Calculated properties

According to r²SCAN+rVV10, P63/mcm Sc5Si3(10-10) on Fddd TiSi2(111) has a work of separation of 2.96 J/m2, a smallest cross-interface atomic separation of 2.39 angstrom and a Φ(Sc5Si3) − Φ(TiSi2) of -1.50 eV.